Computed values

According to r2SCAN+rVV10 with HSE06 band edges, V_{Nb} in orthorhombic Ag3NbSe2S2 (space group Cmm2) (in the growth that favours it most) has a formation energy with Fermi level at valence band top (charge +1) of 2.21 eV, a formation energy with Fermi level at valence band top (charge 0) of 2.47 eV, a formation energy with Fermi level at valence band top (charge -1) of 3.46 eV, a formation energy with Fermi level at valence band top (charge -4) of 9.24 eV and a formation energy with Fermi level at valence band top (charge -5) of 12.09 eV.
According to r2SCAN with HSE06 band edges, N on S's site in CdBeS2 (space group I-42d) (in the growth that favours it most) has a formation energy with Fermi level at valence band top (charge +3) of 2.52 eV, a formation energy with Fermi level at valence band top (charge +2) of 2.25 eV, a formation energy with Fermi level at valence band top (charge +1) of 2.59 eV, a formation energy with Fermi level at valence band top (charge 0) of 3.08 eV and a formation energy with Fermi level at valence band top (charge -1) of 3.76 eV.
According to r2SCAN with HSE06 band edges, N_{O} in orthorhombic ZnGaAlO4 (space group Imma) (site 8i at 0.23 0.25 0.02, in the growth that favours it most) has a formation energy with Fermi level at valence band top (charge +2) of 0.88 eV, a formation energy with Fermi level at valence band top (charge 0) of 2.95 eV and a formation energy with Fermi level at valence band top (charge -1) of 5.13 eV.
According to r2SCAN with HSE06 band edges, Al on Zr's site in BaZrO3 (space group R-3c) (in the growth that favours it most) has a formation energy with Fermi level at valence band top (charge +3) of 1.11 eV, a formation energy with Fermi level at valence band top (charge +1) of 0.97 eV, a formation energy with Fermi level at valence band top (charge 0) of 1.77 eV and a formation energy with Fermi level at valence band top (charge -1) of 2.70 eV.
According to r2SCAN with HSE06 band edges, Ba on Rb's site in RbTiO(PO4) (space group Pna21) (site 4a at 0.12 0.78 0.25, in the growth that favours it most) (remark: further charges may be stable) has a formation energy with Fermi level at valence band top (charge +1) of -3.70 eV.
At the r2SCAN+rVV10 with HSE06 band edges level, Br_{Se} in monoclinic Mg2TeSe (space group Cm) (site 2a at 0.93 0 0.29, in the growth that favours it most) shows a formation energy with Fermi level at valence band top (charge +1) of -1.50 eV, a formation energy with Fermi level at valence band top (charge 0) of 1.46 eV and a formation energy with Fermi level at valence band top (charge -1) of 4.49 eV.
According to r2SCAN with HSE06 band edges, Ge on Zr's site in CaZrGeO5 (space group P-1) (site 1a at 0 0 0, in the growth that favours it most) (remark: further charges may be stable) has a formation energy with Fermi level at valence band top (charge +2) of -0.48 eV, a formation energy with Fermi level at valence band top (charge +1) of -1.25 eV and a formation energy with Fermi level at valence band top (charge 0) of 0.04 eV.
At the r2SCAN with HSE06 band edges level, interstitial O in anhydrite (CaSO4) (space group Cmcm) (in the growth that favours it most) shows a formation energy with Fermi level at valence band top (charge +1) of 2.21 eV, a formation energy with Fermi level at valence band top (charge 0) of 3.68 eV, a formation energy with Fermi level at valence band top (charge -1) of 6.96 eV and a formation energy with Fermi level at valence band top (charge -2) of 11.47 eV.
According to r2SCAN+rVV10 with HSE06 band edges, N on S's site in Cu2CdSnTe2S2 (space group Fmm2) (in the growth that favours it most) has a formation energy with Fermi level at valence band top (charge 0) of 2.98 eV and a formation energy with Fermi level at valence band top (charge -1) of 3.01 eV.
According to r2SCAN with HSE06 band edges, S vacancy in Ag2InBS4 (space group I-4) (in the growth that favours it most) has a formation energy with Fermi level at valence band top (charge +2) of 0.27 eV, a formation energy with Fermi level at valence band top (charge +1) of 1.68 eV and a formation energy with Fermi level at valence band top (charge 0) of 1.15 eV.
According to r2SCAN with HSE06 band edges, Mg_{Cu} in monoclinic SrCuSbOSe2 (space group P21/m) (in the growth that favours it most) has a formation energy with Fermi level at valence band top (charge +1) of 0.74 eV and a formation energy with Fermi level at valence band top (charge -1) of 3.72 eV.
According to r2SCAN with HSE06 band edges, H_{i} in orthorhombic Ba2CaF6 (space group Immm) (in the growth that favours it most) has a formation energy with Fermi level at valence band top (charge +1) of -3.62 eV, a formation energy with Fermi level at valence band top (charge 0) of 3.02 eV and a formation energy with Fermi level at valence band top (charge -1) of 7.84 eV.